{"formula": "Ba2V2O7", "sg": "P-1", "xc": "r2SCAN", "energy of the self-trapped electron level below the conduction band edge [eV]": 1.86, "electron self-trapping energy [eV]": 0.82}
{"formula": "SrGa2Br6", "sg": "R3, No. 146", "xc": "r2SCAN+rVV10", "energy of the self-trapped electron level below the conduction band edge [eV]": 2.39, "electron self-trapping energy [eV]": 0.91, "EST (electron localised on a metal or metalloid) [eV]": 0.91}
{"formula": "Ba3SrTi4O12", "sg": "I4mm, No. 107", "xc": "r2SCAN", "energy of the self-trapped electron level below the conduction band edge [eV]": 0.53, "electron self-trapping energy [eV]": 0.01, "EST (electron localised on a metal or metalloid) [eV]": 0.01}
{"formula": "Zr3SiO8", "sg": "I-42m", "xc": "r2SCAN", "energy of the self-trapped electron level below the conduction band edge [eV]": 1.38, "electron self-trapping energy [eV]": 0.57, "E_CBM − E_level for an electron self-trapped on zirconium [eV]": 1.38}